MgAl2SiN4 (space group Pmn2_1) by r²SCAN => volume of the unit cell (Z = 2) 168.0 Å³
Ca4Bi2O (space group I4/mmm) by r2SCAN+rVV10 => cell volume V 365.2 Å³, number of formula units Z 2
Mn2As5P3 (space group P1) by HSE => volume of the conventional unit cell 164.3 Å³, number of formula units Z 1
RuNiCu (space group I4mm) by GGA-PBE => unit-cell volume (Z = 2) 74.07 Å³, volume per atom 12.35 Å³
Ca3Sn2GeF18 (space group R32) by PET-MAD-S 1.6 (machine-learned potential) => conventional cell volume (hexagonal axes, Z = 3) 1053 Å³, volume per atom 14.62 Å³
HfMo3S4Te2Se2 (space group Cm) by GGA-PBEsol => volume of the unit cell 510.2 Å³, number of formula units Z 2, volume per atom 21.26 Å³
Ti2VSi2 (space group P4/mbm) by r²SCAN => unit cell volume 144.7 Å³, number of atoms in the cell 10
Ni3Ga (space group I4/mmm) by GGA-PBEsol => cell volume 87.89 Å³, number of formula units Z 2
wurtzite CdS (space group P63mc) by GGA-PBE => conventional cell volume 105.0 Å³, number of formula units Z 2, volume per atom 26.26 Å³
CsBeCl3 (space group Cmc2_1) by r²SCAN => unit cell volume 588.1 Å³, number of atoms in the cell 20
TaPt2 (space group Immm) by HSE => unit cell volume (6 atoms) 94.14 Å³
CoPtNi3Al3 (space group Amm2) by GGA-PBEsol => unit-cell volume 190.8 Å³, number of atoms in the cell 16, volume per atom 11.92 Å³